First-principles data

DFT-PBEsol gives CrO [P42/mmc] a unit cell volume of 43.34 Å³, a number of atoms in the cell of 4 and a volume per atom of 10.84 Å³.

r²SCAN+D4 gives P2O2Cl2F2 [P-1] a unit cell volume of 303.7 Å³ and a number of atoms in the cell of 16.

DFT (r2SCAN) gives NbO8Ta2 [P-1] a unit cell volume of 293.0 Å³, a number of formula units Z of 2 and a volume per atom of 13.32 Å³.

DFT-PBEsol gives Al2CoIr [P4/mmm] a unit cell volume (4 atoms) of 49.88 Å³.

DFT (r2SCAN) gives CsO2Rh [C2/m] a unit cell volume (Z = 4) of 374.2 Å³ and a volume per atom of 23.39 Å³.

PET-OMat-S (machine-learned potential) gives Zr2Ti2Ge3Si5 [C2] a unit cell volume of 389.3 Å³, a number of atoms in the cell of 24 and a volume per atom of 16.22 Å³.

DFT-PBE gives tetragonal ZrOS [P4/nmm] a unit cell volume of 83.35 Å³ and a number of atoms in the cell of 6.

r²SCAN+rVV10 predicts that PSi [R-3m] has a unit cell volume (hexagonal axes) of 245.6 Å³ and a number of formula units Z of 6.

DFT (r2SCAN) predicts that ErPd2Si2 [I4/mmm] has a unit cell volume of 167.1 Å³ and a number of atoms in the cell of 10.

DFT (LDA) gives BiCl6InRb2 [Fm-3m] a unit cell volume of 1313 Å³, a number of formula units Z of 4 and a volume per atom of 32.84 Å³.

r²SCAN+rVV10+SOC predicts that CrTe2 [P63/mmc] (remark: not the ground state; doubtful) has a unit cell volume (Z = 2) of 148.0 Å³.

EAM (force field) predicts that MoWZr [Imma] has a unit cell volume (12 atoms) of 220.4 Å³ and a volume per atom of 18.37 Å³.

DFT-PBEsol predicts that C [R-3] has a unit cell volume (hexagonal axes, 24 atoms) of 133.2 Å³ and a volume per atom of 5.551 Å³.

DFT (r2SCAN) gives WNi3Rh2 [Cmmm] a unit cell volume (Z = 2) of 149.4 Å³.

DFT (r2SCAN) predicts that BaIn2O4 [Fd-3m] has a unit cell volume of 899.9 Å³, a number of atoms in the cell of 56 and a volume per atom of 16.07 Å³.

DFT-PBEsol gives CsF6Na2Sc [I4/m] a unit cell volume of 365.2 Å³ and a number of formula units Z of 2.

r²SCAN+U predicts that Ca7Mn6O20SrTi2 [P1] has a unit cell volume (36 atoms) of 466.6 Å³.

DFT (r2SCAN) gives B6Co2NiY2 [Cmmm] a unit cell volume of 228.1 Å³ and a number of formula units Z of 2.

r²SCAN+U gives Mg2O8W3 [R3m] a unit cell volume (hexagonal axes, 39 atoms) of 447.7 Å³ and a volume per atom of 11.48 Å³.

DFT (r2SCAN) gives Ge7Pb [I-42m] a unit cell volume of 397.4 Å³ and a number of formula units Z of 2.

SevenNet-l3i5 (machine-learned potential) predicts that CuLi2S4Sb [I-4] has a unit cell volume (Z = 2) of 342.8 Å³ and a volume per atom of 21.42 Å³.

rev-vdW-DF2 gives BrClO2Tl2 [Pmm2] a unit cell volume (6 atoms) of 134.8 Å³.

MACE-MPA-0 (machine-learned potential) gives Ge2Nb [Pnma] a unit cell volume of 206.6 Å³, a number of formula units Z of 4 and a volume per atom of 17.21 Å³.

rVV10 predicts that CuGaLaMg [F-43m] has a unit cell volume of 352.5 Å³ and a number of formula units Z of 4.